Calculated properties

TiW3 (P2/m, No. 10)
functional: PBE
cell volume V (4 atoms): 63.94 Å³
volume per atom: 15.98 Å³

SrRuO3 (I4/mcm)
functional: r2SCAN
cell volume V (20 atoms): 243.8 Å³
volume per atom: 12.19 Å³